Calculated properties

Formula; Space group; Method; Colour CIELAB (L*); Colour CIELAB (a*); Colour CIELAB (b*); Colour CIELAB (C*)
Dy₂Al; Pnma, #62; r²SCAN; 78; -2; 4; 5